Computed values

compound, space group, functional, result
ZrPtPd2, Cmcm, PBEsol, volume of the unit cell 252.2 Å³; number of formula units Z 4
Ca5Bi2OSe, No. 123, AM05, volume of the unit cell (9 atoms) 238.7 Å³
Ta3VO10, No. 99, PET-OMat-S (machine-learned potential), volume of the unit cell (Z = 1) 257.9 Å³
SrCa2Ga, No. 99, HSE06, volume of the unit cell 145.7 Å³; number of atoms in the cell 4
Hf8RuTe6, No. 59, r²SCAN, volume of the unit cell (Z = 2) 759.3 Å³
Ag4Li3Zn, No. 229, PET-OMat-S (machine-learned potential), volume of the unit cell (Z = 2) 253.8 Å³
Ba3BiO5, No. 2, r2SCAN+rVV10, volume of the unit cell 344.0 Å³; number of atoms in the cell 18
NbAu3, P4/mmm, PET-OMat-S (machine-learned potential), volume of the unit cell 71.60 Å³; number of formula units Z 1
Ca2FeRh4B4, No. 69, PBEsol, volume of the unit cell 565.8 Å³; number of atoms in the cell 44; volume per atom 12.86 Å³
Sr7Tl6Br2, No. 139, r2SCAN+rVV10, volume of the unit cell (30 atoms) 963.6 Å³
tetragonal PTO, No. 99, rev-vdW-DF2, volume of the unit cell (Z = 1) 65.10 Å³
SrSbO2Br, No. 11, r²SCAN, volume of the unit cell (10 atoms) 225.1 Å³